Calculations on tetragonal Pt₅NiCu₄ in P4/mmm, tetragonal with PET-OMat-S (machine-learned potential) yield a unit-cell volume of 137.2 Å³ and a number of atoms in the cell of 10.
With HSE06+D3, we obtain for rhombohedral KC₄N₃ in R32, rhombohedral a unit cell volume (hexagonal axes, 24 atoms) of 447.6 Å³ and a volume per atom of 18.65 Å³.
Calculations on rhombohedral SrCaNH in R3m, rhombohedral with GGA-PBEsol yield a unit cell volume (hexagonal axes, Z = 3) of 207.8 Å³ and a volume per atom of 17.31 Å³.
With DFT-LDA, we obtain for ScZr3N4 in Cmmm a unit cell volume of 182.1 Å³ and a number of formula units Z of 2.